{"compound": "Ca4Ni3(CN)2C", "space_group": "C2/m", "method": "r2SCAN", "energy above hull [meV/atom]": 72, "cohesive energy [eV/atom]": 5.02, "states at Fermi level [per eV per atom]": 0.40, "unenhanced Sommerfeld coefficient [mJ/(mol K²)]": 11.3, "density [g/cm³]": 3.74}
{"compound": "Sr6AlSb2", "space_group": "P-62m", "method": "r2SCAN+rVV10", "energy above hull [meV/atom]": 42, "cohesive energy [eV/atom]": 3.08, "states at Fermi level [per eV per atom]": 0.32, "unenhanced Sommerfeld coefficient [mJ/(mol K²)]": 6.75, "density [g/cm³]": 3.93, "formation energy with spin-orbit coupling [eV/atom]": -0.745}
{"compound": "PtZnBi", "space_group": "F-43m", "method": "r2SCAN", "energy above hull [meV/atom]": 133, "cohesive energy [eV/atom]": 3.43, "states at Fermi level [per eV per atom]": 0.32, "unenhanced Sommerfeld coefficient [mJ/(mol K²)]": 2.25, "density [g/cm³]": 12.15, "formation energy with spin-orbit coupling [eV/atom]": -0.214}
{"compound": "Pd12Pt3Cu", "space_group": "P4/mmm", "method": "r2SCAN", "energy above hull [meV/atom]": 15, "cohesive energy [eV/atom]": 4.41, "states at Fermi level [per eV per atom]": 1.29, "unenhanced Sommerfeld coefficient [mJ/(mol K²)]": 48.8, "density [g/cm³]": 13.49, "formation energy with spin-orbit coupling [eV/atom]": -0.031}
{"compound": "NiPd3As2", "space_group": "Ibam", "method": "r2SCAN", "energy above hull [meV/atom]": 61, "cohesive energy [eV/atom]": 4.09, "states at Fermi level [per eV per atom]": 0.65, "unenhanced Sommerfeld coefficient [mJ/(mol K²)]": 9.18, "density [g/cm³]": 9.54}
{"compound": "Ca6MgAl2", "space_group": "Immm", "method": "r2SCAN", "energy above hull [meV/atom]": 44, "cohesive energy [eV/atom]": 2.51, "states at Fermi level [per eV per atom]": 0.82, "unenhanced Sommerfeld coefficient [mJ/(mol K²)]": 17.46, "density [g/cm³]": 1.74}
{"compound": "V3Zn3C", "space_group": "Fd-3m", "method": "r2SCAN", "energy above hull [meV/atom]": 3, "cohesive energy [eV/atom]": 4.02, "states at Fermi level [per eV per atom]": 0.32, "unenhanced Sommerfeld coefficient [mJ/(mol K²)]": 5.18, "density [g/cm³]": 7.03}
{"compound": "VPd3Cu2", "space_group": "P4/mmm", "method": "r2SCAN", "energy above hull [meV/atom]": 30, "cohesive energy [eV/atom]": 4.31, "states at Fermi level [per eV per atom]": 0.65, "unenhanced Sommerfeld coefficient [mJ/(mol K²)]": 9.24, "density [g/cm³]": 10.08}
{"compound": "ordered Hf0.75Zr0.25", "space_group": "Pmm2", "method": "r2SCAN", "energy above hull [meV/atom]": 18, "cohesive energy [eV/atom]": 6.19, "states at Fermi level [per eV per atom]": 0.64, "unenhanced Sommerfeld coefficient [mJ/(mol K²)]": 1.51, "density [g/cm³]": 11.49, "formation energy with spin-orbit coupling [eV/atom]": 0.005}
{"compound": "Hf8Si", "space_group": "I4/mmm", "method": "r2SCAN", "energy above hull [meV/atom]": 174, "cohesive energy [eV/atom]": 6.26, "states at Fermi level [per eV per atom]": 0.92, "unenhanced Sommerfeld coefficient [mJ/(mol K²)]": 19.62, "density [g/cm³]": 12.85, "formation energy with spin-orbit coupling [eV/atom]": -0.089}
{"compound": "NbFeIrGa", "space_group": "F-43m", "method": "r2SCAN", "energy above hull [meV/atom]": 72, "cohesive energy [eV/atom]": 5.67, "states at Fermi level [per eV per atom]": 0.32, "unenhanced Sommerfeld coefficient [mJ/(mol K²)]": 3.00, "density [g/cm³]": 11.79, "formation energy with spin-orbit coupling [eV/atom]": -0.401}
{"compound": "Zr6PdZn5", "space_group": "Immm", "method": "r2SCAN", "energy above hull [meV/atom]": 48, "cohesive energy [eV/atom]": 4.13, "states at Fermi level [per eV per atom]": 0.60, "unenhanced Sommerfeld coefficient [mJ/(mol K²)]": 17.0, "density [g/cm³]": 7.35}
{"compound": "UCo3B2", "space_group": "P6/mmm", "method": "r2SCAN", "energy above hull [meV/atom]": 0.0, "cohesive energy [eV/atom]": 5.69, "states at Fermi level [per eV per atom]": 0.40, "unenhanced Sommerfeld coefficient [mJ/(mol K²)]": 5.58, "density [g/cm³]": 11.35, "formation energy with spin-orbit coupling [eV/atom]": -0.377}
{"compound": "LaMgZn5", "space_group": "Pnma", "method": "r2SCAN", "energy above hull [meV/atom]": 0.0, "cohesive energy [eV/atom]": 2.18, "states at Fermi level [per eV per atom]": 0.41, "unenhanced Sommerfeld coefficient [mJ/(mol K²)]": 6.72, "density [g/cm³]": 6.41}
{"compound": "YMgNi2In4", "space_group": "Amm2", "method": "r2SCAN", "energy above hull [meV/atom]": 14, "cohesive energy [eV/atom]": 3.45, "states at Fermi level [per eV per atom]": 0.41, "unenhanced Sommerfeld coefficient [mJ/(mol K²)]": 7.60, "density [g/cm³]": 7.20}
{"compound": "KHg2ZnF8", "space_group": "P-1", "method": "r2SCAN", "energy above hull [meV/atom]": 64, "cohesive energy [eV/atom]": 2.81, "states at Fermi level [per eV per atom]": 0.25, "unenhanced Sommerfeld coefficient [mJ/(mol K²)]": 7.2, "density [g/cm³]": 5.94, "formation energy with spin-orbit coupling [eV/atom]": -1.955}
{"compound": "Mg4Pd2GeSi", "space_group": "P-6m2", "method": "r2SCAN", "energy above hull [meV/atom]": 100, "cohesive energy [eV/atom]": 3.38, "states at Fermi level [per eV per atom]": 0.27, "unenhanced Sommerfeld coefficient [mJ/(mol K²)]": 5.12, "density [g/cm³]": 4.88}
{"compound": "Sr2CaPd4Bi3", "space_group": "P-4m2", "method": "r2SCAN+rVV10", "energy above hull [meV/atom]": 57, "cohesive energy [eV/atom]": 3.86, "states at Fermi level [per eV per atom]": 0.45, "unenhanced Sommerfeld coefficient [mJ/(mol K²)]": 10.6, "density [g/cm³]": 8.36, "formation energy with spin-orbit coupling [eV/atom]": -0.677}
{"compound": "TlLa4Cl5", "space_group": "C2/m", "method": "r2SCAN+rVV10", "energy above hull [meV/atom]": 98, "cohesive energy [eV/atom]": 4.55, "states at Fermi level [per eV per atom]": 0.13, "unenhanced Sommerfeld coefficient [mJ/(mol K²)]": 3.0, "density [g/cm³]": 5.09, "formation energy with spin-orbit coupling [eV/atom]": -1.983}
{"compound": "ZrTiAl", "space_group": "Cmcm", "method": "r2SCAN", "energy above hull [meV/atom]": 57, "cohesive energy [eV/atom]": 5.00, "states at Fermi level [per eV per atom]": 0.68, "unenhanced Sommerfeld coefficient [mJ/(mol K²)]": 4.83, "density [g/cm³]": 4.92}
{"compound": "YZnAl", "space_group": "Ima2", "method": "r2SCAN", "energy above hull [meV/atom]": 14, "cohesive energy [eV/atom]": 3.57, "states at Fermi level [per eV per atom]": 0.45, "unenhanced Sommerfeld coefficient [mJ/(mol K²)]": 3.18, "density [g/cm³]": 4.90}
{"compound": "YMnCo4", "space_group": "F-43m", "method": "r2SCAN", "energy above hull [meV/atom]": 32, "cohesive energy [eV/atom]": 4.50, "states at Fermi level [per eV per atom]": 1.11, "unenhanced Sommerfeld coefficient [mJ/(mol K²)]": 15.66, "density [g/cm³]": 7.53}
{"compound": "BaIr2PdGa4", "space_group": "R-3m", "method": "r2SCAN", "energy above hull [meV/atom]": 82, "cohesive energy [eV/atom]": 4.52, "states at Fermi level [per eV per atom]": 0.32, "unenhanced Sommerfeld coefficient [mJ/(mol K²)]": 6.00, "density [g/cm³]": 9.91, "formation energy with spin-orbit coupling [eV/atom]": -0.544}
{"compound": "Y5Te", "space_group": "Cm", "method": "r2SCAN", "energy above hull [meV/atom]": 116, "cohesive energy [eV/atom]": 4.22, "states at Fermi level [per eV per atom]": 0.66, "unenhanced Sommerfeld coefficient [mJ/(mol K²)]": 9.30, "density [g/cm³]": 4.90, "formation energy with spin-orbit coupling [eV/atom]": -0.408}
{"compound": "Ag3Au4Zn4", "space_group": "P-1", "method": "r2SCAN", "energy above hull [meV/atom]": 32, "cohesive energy [eV/atom]": 2.71, "states at Fermi level [per eV per atom]": 0.24, "unenhanced Sommerfeld coefficient [mJ/(mol K²)]": 6.3, "density [g/cm³]": 12.71, "formation energy with spin-orbit coupling [eV/atom]": -0.155}
{"compound": "Fe4Al2C", "space_group": "I41/amd", "method": "r2SCAN", "energy above hull [meV/atom]": 123, "cohesive energy [eV/atom]": 4.85, "states at Fermi level [per eV per atom]": 0.29, "unenhanced Sommerfeld coefficient [mJ/(mol K²)]": 4.83, "density [g/cm³]": 6.06}
{"compound": "PtAu2Zn", "space_group": "P4/mmm", "method": "r2SCAN", "energy above hull [meV/atom]": 60, "cohesive energy [eV/atom]": 3.76, "states at Fermi level [per eV per atom]": 0.17, "unenhanced Sommerfeld coefficient [mJ/(mol K²)]": 1.56, "density [g/cm³]": 17.1, "formation energy with spin-orbit coupling [eV/atom]": -0.255}
{"compound": "CaLaIrO6", "space_group": "P-31c", "method": "r2SCAN", "energy above hull [meV/atom]": 109, "cohesive energy [eV/atom]": 5.41, "states at Fermi level [per eV per atom]": 0.49, "unenhanced Sommerfeld coefficient [mJ/(mol K²)]": 10.53, "density [g/cm³]": 5.90, "formation energy with spin-orbit coupling [eV/atom]": -2.072}
{"compound": "ScMoB3", "space_group": "Cmcm", "method": "r2SCAN", "energy above hull [meV/atom]": 40, "cohesive energy [eV/atom]": 6.40, "states at Fermi level [per eV per atom]": 0.18, "unenhanced Sommerfeld coefficient [mJ/(mol K²)]": 2.10, "density [g/cm³]": 5.79}
{"compound": "Y2Rh12As7", "space_group": "P-3", "method": "r2SCAN", "energy above hull [meV/atom]": 4, "cohesive energy [eV/atom]": 5.22, "states at Fermi level [per eV per atom]": 0.67, "unenhanced Sommerfeld coefficient [mJ/(mol K²)]": 33.0, "density [g/cm³]": 9.74}
{"compound": "LaScS2", "space_group": "R3m", "method": "r2SCAN", "energy above hull [meV/atom]": 88, "cohesive energy [eV/atom]": 5.66, "states at Fermi level [per eV per atom]": 0.28, "unenhanced Sommerfeld coefficient [mJ/(mol K²)]": 2.64, "density [g/cm³]": 4.75}
{"compound": "Y2ScPt3Si4", "space_group": "P-4m2", "method": "r2SCAN", "energy above hull [meV/atom]": 89, "cohesive energy [eV/atom]": 5.90, "states at Fermi level [per eV per atom]": 0.33, "unenhanced Sommerfeld coefficient [mJ/(mol K²)]": 7.8, "density [g/cm³]": 8.48, "formation energy with spin-orbit coupling [eV/atom]": -1.100}